Computed values

crystal & symmetry & theory & remark & total spin moment per formula unit [μB] \\
\hline
CoCuAl3 & P3m1 & PBE & - & 0.00 \\
barium dysprosium nickel oxide (BaDy2NiO5) & Immm, no. 71 & r2SCAN & other calculations of this phase find no net moment & 12.00 \\
KH2PO4 & I4cm, no. 108 & r2SCAN+rVV10 & - & 0.00 \\
hafnium cobalt silicide (HfCo3Si2) & Pmmn, no. 59 & r2SCAN & the magnetic order is undecided & 0.00 \\
TiO(SeO4) & P4/n, no. 85 & r2SCAN+U+rVV10 & - & 0.00 \\
intermetallic Y3NiSn3 & C2/m, no. 12 & r2SCAN & - & 0.00 \\
lanthanum aluminum oxide (La3AlO5) & P4/mmm, no. 123 & r2SCAN & - & 0.00 \\
LiAu2PS4 & I222, no. 23 & r2SCAN+D4 & - & 0.00 \\
Mn4H17P9O23 & P1, no. 1 & r2SCAN+U+rVV10 & - & 0.00 \\
intermetallic Fe2Pt3Ni2 & C2/m, no. 12 & optPBE-vdW & another spin order may be lower & 7.86 \\
Sb2Po2Te & R-3m, no. 166 & r2SCAN+D4 & - & 0.00 \\
Sc4ZrTi6Mn5P8 & Cmm2, no. 35 & r2SCAN+rVV10 & doubtful; another spin order may be lower & 10.11 \\
RbSc(SO4)2 & P-3m1, no. 164 & r2SCAN+rVV10 & - & 0.00 \\
intermetallic HfFe6Ga6 & Immm, no. 71 & r2SCAN & - & 13.88 \\
intermetallic CoPt3 & Imm2, no. 44 & r2SCAN & - & 3.4 \\
spinel ZnIn2O4 & Fd-3m & r2SCAN & - & 0.00 \\
tungsten vanadium oxide (WVO4) & Cmmm, no. 65 & PBE & not the ground state & 1.99 \\
AgInTeSe & I212121, no. 24 & r2SCAN & - & 0.00 \\
Sr3SnSeS3 & Cm, no. 8 & r2SCAN & - & 0.00 \\
intermetallic Ta5Ir4Pd & P4/mmm, no. 123 & r2SCAN & - & 0.00 \\
intermetallic Fe4PdAl5 & P4/mmm, no. 123 & LDA & other calculations of this phase find no net moment & 1.93 \\
rubidium calcium hydride (Rb2CaH4) & I4/mmm, no. 139 & r2SCAN & - & 0.00 \\
intermetallic Zr4FeNi & P4/mmm, no. 123 & HSE06 & another spin order may be lower & 3.03 \\
Ti5Ru & P4/mmm & r2SCAN & - & 0.00 \\
intermetallic HfFe3Al2 & P-3m1, no. 164 & r2SCAN & - & 0.00 \\
YSbS4 & P-1, no. 2 & r2SCAN+rVV10 & - & 0.00 \\
iron scandium oxide (FeSc3O6) & R3, no. 146 & r2SCAN+U & - & 0.00 \\
NiAs-type MnSe & P63/mmc, no. 194 & r2SCAN & - & 0.00 \\
Pb2MgMn2Se3Br4 & C2/m & r2SCAN+U+rVV10 & - & 0.00 \\
indium tin telluride (In2SnTe3) & P3m1, no. 156 & r2SCAN+rVV10 & - & 0.00 \\
Pd4Au6Po4Te7 & P-3m1, no. 164 & r2SCAN+rVV10 & - & 0.00 \\
3R-MoS2 & R3m & vdW-DF-cx & - & 0.00 \\